DFT results

| formula | space group | functional | result |
|---|---|---|---|
| CuIrMoW | Pmm2, #25 | r²SCAN | unit cell volume 57.41 Å³; number of atoms in the cell 4 |
| BaCuN | P42/mmc, #131 | r²SCAN | unit cell volume 117.4 Å³; number of formula units Z 2 |
| TaNbCN | Pm | PBEsol | volume of the conventional unit cell 87.64 Å³; number of formula units Z 2 |
| wolframite-type magnesium tungsten oxide | - | optB86b-vdW | unit cell volume (12 atoms) 132.6 Å³ |